First-principles data

Q: What does r2SCAN+rVV10 give for IrPtTe4 in P2/m, no. 10?
A: The resistivity times mean free path along worst axis is 37.7 ×10⁻¹⁶ Ω m².

Q: What does r2SCAN+rVV10 give for AgBi2Ca in P4/mmm, no. 123?
A: The resistivity times mean free path along worst axis is 17.3 ×10⁻¹⁶ Ω m².

Task: estimate the r2SCAN+rVV10 result for AgNb4S8 in R3m, no. 160.
Answer: resistivity times mean free path along worst axis 273 ×10⁻¹⁶ Ω m² and spin polarisation of current 5 %

Q: What does DFT-r2SCAN give for Cu5NbPd6 in Cmmm, no. 65?
A: The resistivity times mean free path along worst axis is 24.7 ×10⁻¹⁶ Ω m².

Task: estimate the DFT-r2SCAN result for AuMg2Y in Cmcm, no. 63.
Answer: resistivity times mean free path along worst axis 20.7 ×10⁻¹⁶ Ω m²

Q: What does DFT-r2SCAN give for AuCuNbZn in P4mm, no. 99?
A: The resistivity times mean free path along worst axis is 14.9 ×10⁻¹⁶ Ω m².

Task: estimate the DFT-r2SCAN result for Zr3Bi2Te in Cmcm.
Answer: resistivity times mean free path along worst axis 101 ×10⁻¹⁶ Ω m²

Task: estimate the DFT-r2SCAN result for TlPbIrO4 in Imma.
Answer: resistivity times mean free path along worst axis 222 ×10⁻¹⁶ Ω m²

Q: What does DFT-r2SCAN give for AsNiV in P-62m, no. 189?
A: The resistivity times mean free path along worst axis is 55.9 ×10⁻¹⁶ Ω m².

Task: estimate the DFT-r2SCAN result for C3N2OZr6 in C2/m, no. 12.
Answer: resistivity times mean free path along worst axis 19.3 ×10⁻¹⁶ Ω m²

Q: What does DFT-r2SCAN give for ZrTi5Al3 in P63/mcm?
A: The resistivity times mean free path along worst axis is 31.8 ×10⁻¹⁶ Ω m².

Task: estimate the DFT-r2SCAN result for AuOZr2 in Cmcm, no. 63.
Answer: resistivity times mean free path along worst axis 26.4 ×10⁻¹⁶ Ω m²

Task: estimate the DFT-r2SCAN result for NdFe2Si2 in I4/mmm.
Answer: resistivity times mean free path along worst axis 24.1 ×10⁻¹⁶ Ω m² and spin polarisation of current 81 %

Q: What does DFT-r2SCAN give for CaAg2Ga2 in I4/mmm?
A: The resistivity times mean free path along worst axis is 10.8 ×10⁻¹⁶ Ω m².

Q: What does DFT-r2SCAN give for Ca2In2Y in Pnma, no. 62?
A: The resistivity times mean free path along worst axis is 61.6 ×10⁻¹⁶ Ω m².

Task: estimate the DFT-r2SCAN result for AuGaSc in Pnma, no. 62.
Answer: resistivity times mean free path along worst axis 23.6 ×10⁻¹⁶ Ω m²

Task: estimate the DFT-r2SCAN result for CuLa3Pt in C2/m, no. 12.
Answer: resistivity times mean free path along worst axis 33.8 ×10⁻¹⁶ Ω m² and spin polarisation of current 3 %

Q: What does DFT-r2SCAN give for In2RuZr6 in P-62m, no. 189?
A: The resistivity times mean free path along worst axis is 25.8 ×10⁻¹⁶ Ω m² and the spin polarisation of current is 18 %.

Task: estimate the DFT-r2SCAN result for Ca5Ga6Y in Immm, no. 71.
Answer: resistivity times mean free path along worst axis 18.5 ×10⁻¹⁶ Ω m²

Task: estimate the DFT-r2SCAN result for Al5Mg2 in C2/c, no. 15.
Answer: resistivity times mean free path along worst axis 9.89 ×10⁻¹⁶ Ω m²

Q: What does DFT-r2SCAN give for B2Os2Pr in Fddd, no. 70?
A: The resistivity times mean free path along worst axis is 39.7 ×10⁻¹⁶ Ω m².

Q: What does DFT-r2SCAN give for AlCu4Zn5 in C2/m, no. 12?
A: The resistivity times mean free path along worst axis is 14.4 ×10⁻¹⁶ Ω m².

Task: estimate the DFT-r2SCAN result for IrPd2Sc4 in R-3m, no. 166.
Answer: resistivity times mean free path along worst axis 23.9 ×10⁻¹⁶ Ω m²

Task: estimate the DFT-r2SCAN result for AlB2Mo2Ru5 in P4/mbm, no. 127.
Answer: resistivity times mean free path along worst axis 90.2 ×10⁻¹⁶ Ω m²

Task: estimate the DFT-r2SCAN result for Au4Ba2In3Sn in P-4m2, no. 115.
Answer: resistivity times mean free path along worst axis 47.6 ×10⁻¹⁶ Ω m²

Task: estimate the DFT-r2SCAN result for Mn3OsTa2 in R-3m, no. 166.
Answer: resistivity times mean free path along worst axis 15.4 ×10⁻¹⁶ Ω m²

Task: estimate the DFT-r2SCAN result for MgNi6Si4 in P-6m2, no. 187.
Answer: resistivity times mean free path along worst axis 20.5 ×10⁻¹⁶ Ω m²

Task: estimate the DFT-r2SCAN result for AuCuZn2 in I4/mmm, no. 139.
Answer: resistivity times mean free path along worst axis 8.27 ×10⁻¹⁶ Ω m²

Q: What does r2SCAN+rVV10 give for BaLa2P in R3m?
A: The resistivity times mean free path along worst axis is 464 ×10⁻¹⁶ Ω m².

Task: estimate the DFT-r2SCAN result for Al4Au3Ba2In in P-4m2, no. 115.
Answer: resistivity times mean free path along worst axis 43.6 ×10⁻¹⁶ Ω m²

Q: What does DFT-r2SCAN give for ScHf2CuAu2Zn3 in Amm2?
A: The resistivity times mean free path along worst axis is 35.3 ×10⁻¹⁶ Ω m².

Q: What does DFT-r2SCAN give for Ir2Y2Zn3 in C2/m, no. 12?
A: The resistivity times mean free path along worst axis is 20.6 ×10⁻¹⁶ Ω m².